DFT results

DFT-HSE06 gives triclinic S₈V₇ (P1̄, #2) a theoretical direct band gap of 0.91 eV.

DFT-HSE06 gives KNaCaSiS4 (I212121) a theoretical direct band gap of 3.93 eV, a density of 2.30 g cm⁻³ and a formation energy with respect to competing phases of 27 meV/atom.

DFT-HSE06 gives tetragonal AlAuMg₂Se₄ (I4̄2m, #121) a theoretical direct band gap of 2.30 eV, a theoretical E_gap with SO coupling of 2.19 eV and a theoretical SOC-corrected minimum direct gap of 2.22 eV.

DFT-HSE06 predicts that monoclinic vanadium(V) fluoride (P2₁, #4) has a theoretical direct band gap of 4.93 eV and a theoretical E_gap with SO coupling of 4.92 eV.

DFT-HSE06 predicts that monoclinic P₂PuRbS₇ (P2₁/c, #14) has a theoretical direct band gap of 3.18 eV.

DFT-HSE06 gives NdEuCuS3 (Pnma) (remark: 4f levels left out) a theoretical direct band gap of 1.21 eV.

DFT-HSE06 predicts that Na2HfO3 (C2/m) has a theoretical direct band gap of 6.38 eV.

HSE06+D3 predicts that NaGeN (R3m) has a theoretical direct band gap of 3.39 eV, a density of 4.51 g cm⁻³ and a formation energy with respect to competing phases of 36 meV/atom.

DFT-HSE06 gives monoclinic BeCs₂O₂ (P2₁/c, #14) a theoretical direct band gap of 4.18 eV.

r²SCAN+rVV10 gives monoclinic AgAuF₈H₂ (C2/m, #12) a theoretical direct band gap of 0.96 eV and a theoretical E_gap with SO coupling of 0.89 eV.

DFT-HSE06 predicts that orthorhombic BBrCdCu₂S₃ (Pmn2₁, #31) has a theoretical direct band gap of 2.21 eV, a density of 4.58 g cm⁻³ and a formation energy with respect to competing phases of 63 meV/atom.

r²SCAN+rVV10 predicts that monoclinic AtHg₂Se (C2, #5) has a theoretical direct band gap of 1.30 eV, a theoretical E_gap with SO coupling of 0.91 eV and a theoretical SOC-corrected minimum direct gap of 0.97 eV.

DFT-HSE06 gives rhombohedral Cs₃NpS₈Tm₃ (R3̄m, #166) (remark: 4f levels left out) a theoretical direct band gap of 2.95 eV.

DFT-HSE06 gives monoclinic B₄CeClH₂O₈ (Cc, #9) a theoretical direct band gap of 4.78 eV.

DFT-HSE06 gives LiDySe2 (R-3m) (remark: 4f levels left out) a theoretical direct band gap of 3.59 eV.

DFT-HSE06 gives orthorhombic Ge₂K₃Mg₂NaO₈ (Pca2₁, #29) a theoretical direct band gap of 5.50 eV.